First-principles data

At the DFT-PBEsol level, ScCrH₂ (#47) shows a volume of the conventional unit cell of 40.01 Å³ and a number of atoms in the cell of 4. At the DFT-r2SCAN level, V₄SiSb₂ (#140) shows a volume of the conventional unit cell of 474.0 Å³, a number of atoms in the cell of 28 and a volume per atom of 16.93 Å³. At the DFT-r2SCAN level, Mg₅Ir₂Pt (#141) shows a unit cell volume of 507.5 Å³, a number of atoms in the cell of 32 and a volume per atom of 15.86 Å³. According to vdW-DF3-opt2, BaBiO₂Br (#12) has a unit cell volume of 461.2 Å³, a number of formula units Z of 4 and a volume per atom of 23.06 Å³.